{"compound": "tetragonal Sc4FeAl3", "space_group": "P4/mmm", "method": "r2SCAN", "magnetic moment per formula unit [μB]": 1.00}
{"compound": "trigonal Cs2Cd6Te7", "space_group": "P-3", "method": "r2SCAN+rVV10", "magnetic moment per formula unit [μB]": 0.00}
{"compound": "Li3BiS3", "space_group": "R-3", "method": "r2SCAN", "magnetic moment per formula unit [μB]": 0.00}
{"compound": "orthorhombic V2Cu3Pd3", "space_group": "C222", "method": "WC", "remark": "not the ground state", "magnetic moment per formula unit [μB]": 2.05}
{"compound": "Suzuki-type Na6MnCl8", "method": "PBE", "magnetic moment per formula unit [μB]": 0.00}
{"compound": "triclinic MgFeSn2O6", "space_group": "P1", "method": "r2SCAN+U", "magnetic moment per formula unit [μB]": 0.00}
{"compound": "rhombohedral Mg3Ga2S6", "space_group": "R3", "method": "r2SCAN", "magnetic moment per formula unit [μB]": 0.00}
{"compound": "monoclinic Sr2CdGe2O7", "space_group": "C2/c", "method": "r2SCAN", "magnetic moment per formula unit [μB]": 0.00}
{"compound": "orthorhombic Li3AlS3", "space_group": "C2221", "method": "r2SCAN+rVV10", "magnetic moment per formula unit [μB]": 0.00}
{"compound": "triclinic Ir2TeBr5", "space_group": "P-1", "method": "r2SCAN+D4", "magnetic moment per formula unit [μB]": 0.00}
{"compound": "orthorhombic In2BrCl", "space_group": "Amm2", "method": "r2SCAN+rVV10", "magnetic moment per formula unit [μB]": 0.00}
{"compound": "Y8VNi7Bi8", "space_group": "F-43m", "method": "r2SCAN", "magnetic moment per formula unit [μB]": 0.00}
{"compound": "IrNiO4", "space_group": "P2/c", "method": "HSE06", "remark": "other calculations of this phase find no net moment", "magnetic moment per formula unit [μB]": 1.00}
{"compound": "Sc2CrFeC4", "space_group": "P-6m2", "method": "r2SCAN", "magnetic moment per formula unit [μB]": 0.00}
{"compound": "hexagonal Fe3PbSb2", "space_group": "P-6m2", "method": "HSE06", "remark": "another spin order may be lower", "magnetic moment per formula unit [μB]": 9.66}
{"compound": "monoclinic LuScAl19B42", "space_group": "Pm", "method": "r2SCAN", "magnetic moment per formula unit [μB]": 0.00}
{"compound": "tetragonal CoAgNi4Ga2", "space_group": "I4/mmm", "method": "PBEsol", "remark": "another spin order may be lower", "magnetic moment per formula unit [μB]": 1.96}
{"compound": "Y2TiAl", "space_group": "P1", "method": "r2SCAN", "remark": "the magnetic order is undecided", "magnetic moment per formula unit [μB]": 0.02}
{"compound": "Ba3Fe2PdO9", "space_group": "P-3m1", "method": "r2SCAN+U", "magnetic moment per formula unit [μB]": 0.00}
{"compound": "cubic Y3Fe4Ga4", "space_group": "I-43m", "method": "LDA", "remark": "another spin order may be lower", "magnetic moment per formula unit [μB]": 2.47}
{"compound": "trigonal K2Pd2Sn", "space_group": "P-3m1", "method": "r2SCAN", "magnetic moment per formula unit [μB]": 0.00}
{"compound": "FeRhO4", "space_group": "Cmmm", "method": "r2SCAN", "magnetic moment per formula unit [μB]": 0.00}
{"compound": "Pr32RuBi15Sb15Te", "space_group": "Pm-3m", "method": "r2SCAN+rVV10", "remark": "4f moments left out", "magnetic moment per formula unit [μB]": 0.00}
{"compound": "monoclinic Hg2Ga2S5", "space_group": "C2", "method": "r2SCAN", "magnetic moment per formula unit [μB]": 0.00}
{"compound": "CsFeO2", "space_group": "Cc", "method": "r2SCAN+U", "magnetic moment per formula unit [μB]": 0.00}
{"compound": "GdAu2Pb", "space_group": "Fm-3m", "method": "LDA+U", "remark": "another spin order may be lower", "magnetic moment per formula unit [μB]": 7.14}
{"compound": "cubic CoF3", "space_group": "Pm-3m", "method": "PBEsol+SOC", "remark": "another spin order may be lower", "magnetic moment per formula unit [μB]": 2.98}
{"compound": "orthorhombic Fe4Pt3Pd", "space_group": "Pmmm", "method": "r2SCAN+rVV10", "magnetic moment per formula unit [μB]": 14.13}
{"compound": "tetragonal VSe2", "space_group": "P42/mnm", "method": "r2SCAN", "remark": "doubtful: it relaxed to a cell whose proportions differ from the given one's by over 8%; another spin order may be lower", "magnetic moment per formula unit [μB]": 1.05}
{"compound": "hexagonal FeNiSb", "space_group": "P-62m", "method": "HSE06", "remark": "not the ground state", "magnetic moment per formula unit [μB]": 3.00}
{"compound": "tetragonal Ta3Se2", "space_group": "I4/mmm", "method": "r2SCAN+rVV10", "magnetic moment per formula unit [μB]": 0.00}
{"compound": "tetragonal MnRhSn4", "space_group": "I422", "method": "r2SCAN", "magnetic moment per formula unit [μB]": 0.00}